Compound & Symmetry & Functional & Remark & Result \\
\hline
triclinic ZrS$_2$IBr & P$\bar{1}$ & r²SCAN+rVV10 & - & E above hull 8 meV/atom; cohesion energy 4.26 eV/atom; density 4.22 g/cm3; energy of formation including the spin-orbit interaction -1.238 eV/atom \\
orthorhombic CrPSe$_3$ & Pnma & r²SCAN+rVV10 & - & E above hull 31 meV/atom; cohesion energy 3.52 eV/atom; density 4.93 g/cm3 \\
monoclinic Ca$_2$Bi$_2$O$_2$S$_3$ & C2/m & DFT (r2SCAN) & - & E above hull 13 meV/atom; cohesion energy 4.27 eV/atom; density 5.30 g/cm3; energy of formation including the spin-orbit interaction -1.602 eV/atom \\
Cs2TcCl4F2 & C2/m & r²SCAN+rVV10 & - & E above hull 46 meV/atom; cohesion energy 3.82 eV/atom; density 3.87 g/cm3 \\
monoclinic CsZnPS$_4$ & P2$_1$/m & r²SCAN+rVV10 & - & E above hull 52 meV/atom; cohesion energy 3.45 eV/atom; density 3.18 g/cm3 \\
AcNdNa2Te4 & #10 & r²SCAN+rVV10 & 4f levels left out & E above hull 7 meV/atom; density 5.56 g/cm3; energy of formation including the spin-orbit interaction -1.590 eV/atom \\
orthorhombic La$_2$Ta$_3$O$_8$S$_2$ & Pnnm & DFT (r2SCAN) & - & E above hull 0.0 meV/atom; cohesion energy 7.12 eV/atom; density 7.51 g/cm3; energy of formation including the spin-orbit interaction -3.096 eV/atom \\
monoclinic Rb$_2$Li$_2$ThS$_4$ & C2/m & r²SCAN+rVV10 & - & E above hull 0.0 meV/atom; cohesion energy 4.43 eV/atom; density 3.99 g/cm3; energy of formation including the spin-orbit interaction -1.817 eV/atom \\
triclinic Np$_2$O$_3$Cl$_4$ & P$\bar{1}$ & r²SCAN+rVV10 & - & E above hull 61 meV/atom; cohesion energy 5.14 eV/atom; density 5.80 g/cm3; energy of formation including the spin-orbit interaction -2.549 eV/atom \\
triclinic (C$_6$H$_{12}$N$_{10}$)Cl$_2$ & P$\bar{1}$ & r²SCAN+rVV10 & - & E above hull 225 meV/atom; cohesion energy 4.30 eV/atom; density 1.64 g/cm3 \\
K2CdBr2F2 & I4/mmm & r²SCAN+rVV10 & - & E above hull 0.0 meV/atom; cohesion energy 3.36 eV/atom; density 3.98 g/cm3 \\
Cs2WCl4F2 & C2/m & r²SCAN+U+rVV10 & - & E above hull 11 meV/atom; density 4.40 g/cm3 \\
trigonal Li$_2$PaI$_6$ & P$\bar{3}$1c & r²SCAN+rVV10 & - & E above hull 0.0 meV/atom; cohesion energy 3.36 eV/atom; density 5.09 g/cm3; energy of formation including the spin-orbit interaction -1.251 eV/atom \\
tetragonal Ra$_2$CuWO$_6$ & I4/mmm & DFT (r2SCAN) & - & E above hull 29 meV/atom; cohesion energy 5.60 eV/atom; density 9.29 g/cm3; energy of formation including the spin-orbit interaction -2.407 eV/atom \\
monoclinic CsCoMo$_2$O$_8$ & C2/m & r²SCAN+U & - & E above hull 28 meV/atom; density 4.04 g/cm3 \\
monoclinic Cs$_2$Ce$_2$ZrSe$_6$ & C2/m & r²SCAN+rVV10 & - & E above hull 27 meV/atom; cohesion energy 4.84 eV/atom; density 4.76 g/cm3 \\
rhombohedral CaLaAsTe & R3m & r²SCAN+rVV10 & - & E above hull 53 meV/atom; cohesion energy 4.83 eV/atom; density 5.14 g/cm3; energy of formation including the spin-orbit interaction -1.825 eV/atom \\
monoclinic Na$_2$Ca$_3$HfO$_6$ & C2/m & DFT (r2SCAN) & - & E above hull 31 meV/atom; cohesion energy 5.65 eV/atom; density 4.74 g/cm3; energy of formation including the spin-orbit interaction -3.001 eV/atom \\
Na3Ca3IO8 & R-3m & DFT (r2SCAN) & - & E above hull 61 meV/atom; cohesion energy 4.27 eV/atom; density 3.42 g/cm3; energy of formation including the spin-orbit interaction -2.037 eV/atom \\
rhombohedral TlNiP$_3$O$_9$ & R3 & r²SCAN+U & - & E above hull 0.0 meV/atom; density 3.88 g/cm3; energy of formation including the spin-orbit interaction -2.162 eV/atom \\
monoclinic Tl$_3$BiSc$_2$Se$_6$ & C2/m & r²SCAN+rVV10 & - & E above hull 5 meV/atom; cohesion energy 3.99 eV/atom; density 7.11 g/cm3; energy of formation including the spin-orbit interaction -1.073 eV/atom \\
La3ReO6Cl3 & P63/m & DFT (r2SCAN) & - & E above hull 0.0 meV/atom; cohesion energy 6.09 eV/atom; density 6.36 g/cm3; energy of formation including the spin-orbit interaction -2.990 eV/atom \\
double perovskite cesium sodium scandium chloride & Fm$\bar{3}$m & r²SCAN+rVV10 & - & E above hull 0.0 meV/atom; cohesion energy 3.96 eV/atom; density 3.22 g/cm3 \\
triclinic C$_{12}$H$_{20}$Cl$_8$N$_2$Ni$_3$O$_2$ & P$\bar{1}$ & r²SCAN+rVV10 & - & E above hull 107 meV/atom; cohesion energy 4.31 eV/atom; density 2.08 g/cm3 \\